Compound & Symmetry & Method & Result \\
\hline
LiCaUF₈ & I-4 & r2SCAN+U and HSE06 & electronic permittivity 2.31; ionic permittivity 6.81; refractive index 1.52; birefringence 0.032; reflectance below the gap 0.043; electronic polarisability 10.8 Å³ per formula unit \\
Rb3ReO5 & P3121 & r2SCAN0 & electronic permittivity 2.72; lowest optical vibration at Γ 31 cm⁻¹; highest vibration at Γ, with the longitudinal shift 932 cm⁻¹ \\
Ca3Si2As4 & P21/c & r2SCAN & electronic permittivity 9.24; ionic permittivity 5.90; refractive index 3.04; birefringence 0.206; reflectance below the gap 0.255; electronic polarisability 37.5 Å³ per formula unit \\
schiavinatoite (NbBO₄) & - & r2SCAN & electronic permittivity 5.47; ionic permittivity 11.3; refractive index 2.34; birefringence 0.013; reflectance below the gap 0.161; electronic polarisability 7.61 Å³ per formula unit \\